First-principles data

HgCd₂Se₂S (No. 36) | r2SCAN+rVV10 and r2SCAN | strongest infrared line 165 cm-1 | strongest infrared line's intensity 246 km/mol | total infrared intensity 1369 km/mol | highest polar longitudinal frequency 290 cm-1
NH₃ (No. 198) | r2SCAN+rVV10 and r2SCAN | strongest infrared line 3504 cm-1 | strongest infrared line's intensity 343 km/mol | total infrared intensity 1089 km/mol | highest polar longitudinal frequency 3519 cm-1
K₂Fe₂O(AsO₄)₂ (No. 62) | r2SCAN+U and HSE06 | strongest infrared line 722 cm-1 | strongest infrared line's intensity 1576 km/mol | total infrared intensity 9751 km/mol | highest polar longitudinal frequency 947 cm-1
In(NH₃)(NH₂)F₂ (No. 14) | r2SCAN+rVV10 and r2SCAN | strongest infrared line 3448 cm-1 | strongest infrared line's intensity 400 km/mol | total infrared intensity 3670 km/mol | highest polar longitudinal frequency 3515 cm-1
BaY₂O₄ (No. 227) | r2SCAN meta-GGA | strongest infrared line 223 cm-1 | strongest infrared line's intensity 2314 km/mol | total infrared intensity 5640 km/mol | highest polar longitudinal frequency 553 cm-1
Ba₆Te₅S (No. 12) | r2SCAN+rVV10 and r2SCAN | strongest infrared line 111 cm-1 | strongest infrared line's intensity 304 km/mol | total infrared intensity 2222 km/mol | highest polar longitudinal frequency 175 cm-1
C-type FeP₃O₉ | r2SCAN+U and HSE06 | strongest infrared line 1053 cm-1 | strongest infrared line's intensity 1364 km/mol | total infrared intensity 13007 km/mol | highest polar longitudinal frequency 1329 cm-1
zinc-blende GaSb | r2SCAN+rVV10 and r2SCAN | strongest infrared line 227 cm-1 | strongest infrared line's intensity 190 km/mol | total infrared intensity 190 km/mol | highest polar longitudinal frequency 235 cm-1 [measured: zone-centre LO phonon = 233 cm⁻¹ (sphalerite, 298 K)]
2H-CuGaO₂ (No. 194) | r2SCAN meta-GGA | strongest infrared line 388 cm-1 | strongest infrared line's intensity 1377 km/mol | total infrared intensity 2116 km/mol | highest polar longitudinal frequency 755 cm-1
Ba2HfOS3 (Immm) | r2SCAN meta-GGA | strongest infrared line 356 cm-1 | strongest infrared line's intensity 1702 km/mol | total infrared intensity 5868 km/mol | highest polar longitudinal frequency 524 cm-1
Ba₂SrMoO₆ (No. 12) | r2SCAN meta-GGA | strongest infrared line 527 cm-1 | strongest infrared line's intensity 1757 km/mol | total infrared intensity 11552 km/mol | highest polar longitudinal frequency 701 cm-1
Cu2GaAlSe4 (I-42m) | r2SCAN meta-GGA | strongest infrared line 332 cm-1 | strongest infrared line's intensity 687 km/mol | total infrared intensity 1553 km/mol | highest polar longitudinal frequency 376 cm-1
La2TeO6 (P212121) | r2SCAN meta-GGA | strongest infrared line 433 cm-1 | strongest infrared line's intensity 737 km/mol | total infrared intensity 7342 km/mol | highest polar longitudinal frequency 726 cm-1
antiperovskite Na₃OCl | r2SCAN meta-GGA | strongest infrared line 421 cm-1 | strongest infrared line's intensity 592 km/mol | total infrared intensity 1110 km/mol | highest polar longitudinal frequency 478 cm-1
Ba₇Nb₃O₁₅ (No. 1) | r2SCAN and HSE06 | strongest infrared line 521 cm-1 | strongest infrared line's intensity 1584 km/mol | total infrared intensity 22388 km/mol | highest polar longitudinal frequency 800 cm-1
Ba4P2O (Cmce) | r2SCAN+rVV10 and r2SCAN | strongest infrared line 150 cm-1 | strongest infrared line's intensity 1041 km/mol | total infrared intensity 4693 km/mol | highest polar longitudinal frequency 397 cm-1